Computed values

Formula  Symmetry  Method  Volume of the conventional unit cell [Å³]  Number of formula units Z
MnGa2  P4/mmm, No. 123  MACE-MPA-0 (machine-learned potential)  49.64  1